## Sr₃CaTe₄ (space group No. 65)
r2SCAN+rVV10 results
single-crystal elastic constant C44: 17.1 GPa
single-crystal elastic constant C55: 39.4 GPa
single-crystal elastic constant C66: 17.2 GPa

## Ta4NbW3 (space group Pmmm)
r2SCAN meta-GGA results
bare conduction-electron plasma energy Ep: 7.09 eV
minimum Drude plasma frequency over polarization directions: 6.33 eV
lowest plasmon energy: 23.60 eV
localised surface plasmon Q factor (−ε1/ε2) for 633 nm light: 0.19
absorptance averaged over the solar spectrum in the opaque limit: 35 %
visible light transmittance of a 10 nm film: 28 %